Calculated properties

When Ni2PtB3 [C2/m] is calculated with PBEsol, the longitudinal wave speed c$_L$ in a polycrystal is 5.404 km/s, the polycrystalline shear wave velocity is 2.418 km/s and the Debye temperature from elastic constants is 383.1 K.

When CrFe3 [Pm-3n] is calculated with PET-OMat-S (machine-learned potential), the longitudinal wave speed c$_L$ in a polycrystal is 6.651 km/s, the polycrystalline shear wave velocity is 3.515 km/s and the Debye temperature from elastic constants is 515.1 K.

When Cs$_2$NpCl$_6$ [Fm-3m, no. 225] is calculated with PET-OMat-S+D3(BJ) (machine-learned potential), the longitudinal wave speed c$_L$ in a polycrystal is 2.264 km/s, the polycrystalline shear wave velocity is 1.225 km/s and the Debye temperature from elastic constants is 126.9 K.

We ran PET-OMAD-S (machine-learned potential) on B2 YAl and found that its longitudinal wave speed c$_L$ in a polycrystal is 5.061 km/s, its polycrystalline shear wave velocity is 2.920 km/s and its Debye temperature from elastic constants is 341.2 K.

We ran PBEsol on Ta2Mn2FeAl [Cmcm] and found that its longitudinal wave speed c$_L$ in a polycrystal is 5.790 km/s, its polycrystalline shear wave velocity is 3.175 km/s and its Debye temperature from elastic constants is 445.2 K.

We ran r²SCAN on Mg$_2$ZnIn$_2$Se$_6$ [P1, no. 1] and found that its longitudinal wave speed c$_L$ in a polycrystal is 3.611 km/s, its polycrystalline shear wave velocity is 1.959 km/s and its Debye temperature from elastic constants is 215.9 K.

We ran PBEsol on Ca$_3$MgPAsI$_2$ [Pm, no. 6] and found that its longitudinal wave speed c$_L$ in a polycrystal is 3.993 km/s, its polycrystalline shear wave velocity is 2.301 km/s and its Debye temperature from elastic constants is 249.6 K.

We ran PET-OMat-S (machine-learned potential) on CdLaAuGa [F-43m, no. 216] and found that its longitudinal wave speed c$_L$ in a polycrystal is 2.912 km/s, its polycrystalline shear wave velocity is 1.209 km/s and its Debye temperature from elastic constants is 142.9 K.